{"formula": "Au1 Bi1 In2 Se2", "sg": "I-4m2", "xc": "r2SCAN+SOC", "unit cell volume [Å³]": 372.4, "number of formula units Z": 2, "volume per atom [Å³]": 31.03}
{"formula": "Ag1 Al1 Cu4", "sg": "F-43m", "xc": "r2SCAN+SOC", "unit cell volume (Z = 4) [Å³]": 316.8}
{"formula": "C3 Ge1 Si3 Sn1", "sg": "C2", "xc": "GGA-PBEsol", "conventional cell volume [Å³]": 442.0, "number of atoms in the cell": 32}
{"formula": "Be4 N4 Si1", "sg": "Pmma", "xc": "GGA-PBE", "volume of the unit cell [Å³]": 134.5, "number of formula units Z": 2, "volume per atom [Å³]": 7.470}